Calculated properties

At the r2SCAN meta-GGA level, Pt₂ZrGe (Cmcm, no. 63) shows a plasma energy ħω_p of 3.89 eV, a square root of the mean-square Fermi velocity of 4.79 ×10⁵ m/s, a λ × ρ_0 of 16.1 ×10⁻¹⁶ Ω m², a minimum unscreened plasma frequency of 2.59 eV, a ħω_p (max) of 4.43 eV and a resistivity scaling figure of merit ρλ for the best axis of 12.4 ×10⁻¹⁶ Ω m². According to HSE06 hybrid DFT, a Cr-on-Mg substitution (Cr_Mg) in amorphous calcium-magnesium-silicon-oxygen (10 at.% Ca, 10 at.% Mg, 20 at.% Si and 60 at.% O) (mean over sites) (remark: this method missed its lab check; a learned potential made the glass; HSE06 spreads holes too much in silica; only 3 of 6 sites gave a value) has an ε_vert(+3→+2) − E_VBM of 1.27 eV and an energy separation from the vertical +3 → +2 level up to the conduction band edge of 4.57 eV. At the r2SCAN+U level, Tl₂Co₃AcF₁₂ (R-3, no. 148) shows an Ac-site V_zz of 22.6 ×10²¹ V/m² and a quadrupole asymmetry parameter for actinium of 0.00. At the DFT-LDA level, YGa₃N₄ (Pmm2, no. 25) (remark: doubtful: it includes the strain energy of another functional's geometry) shows an E_f of -0.9 eV per atom. At the r2SCAN meta-GGA level, Cs₄PbF₆ (R-3c, no. 167) shows an energy above the convex hull of 10 meV atom⁻¹, an energy of cohesion of 3.76 eV per atom, a ρ of 5.16 g/cm³ and a ΔH_f (incl. SOC) of -2.748 eV per atom. According to r2SCAN+U, CoMnSeO₆ (C2/c, no. 15) has an asymptotic Curie temperature of 61 K. At the MS2 level, NaCrSi2O6 (C2/c) shows a c33 of 296 GPa, a c44 of 73.8 GPa and a c66 of 101 GPa. According to r2SCAN meta-GGA, La₂Cu₂Sn₃ (Cmcm, no. 63) has a density of states at the Fermi level of 0.24 per eV per atom. At the r2SCAN shifted to the HSE06 gap level, Na₂MnS₃ (C2/m, no. 12) shows a refractive index for 589 nm light polarised parallel to the b-axis of 3.18, a refractive index at 589 nm nearly parallel to a* of 2.72 and a 589 nm refractive index for polarization 9° off the c-axis of 2.83. At the r2SCAN meta-GGA level, WPt₉In₂ (P4/mmm, no. 123) (remark: metallic, and in good metals electrons carry most of the heat) shows a ratio of bulk to shear moduli (K/G) of 2.84, a compressional wave velocity of 4.28 km/s, a transverse speed of sound of 2.09 km/s, a mean sound velocity v_m of 2.35 km/s, a Debye temperature θ_D of 278 K and a minimum phonon thermal conductivity of 0.75 W/(m K). According to r2SCAN+SOC, hole transport in Ba₂YScS₅ (Cmc2₁, no. 36) has a thermoelectric power at 900 K and a carrier density of 1e+18 cm⁻³ of 666 μV K⁻¹, a thermoelectric power at 900 K and a carrier density of 1e+19 cm⁻³ of 468 μV K⁻¹, a thermoelectric power at 900 K and a carrier density of 1e+20 cm⁻³ of 275 μV K⁻¹ and a thermoelectric power at 900 K and a carrier density of 1e+21 cm⁻³ of 114 μV K⁻¹. According to r2SCAN meta-GGA, Zr₂CoSi (P2₁/m, no. 11) has a largest spin magnetic moment in an atom-centered sphere of 0.84 Bohr magnetons.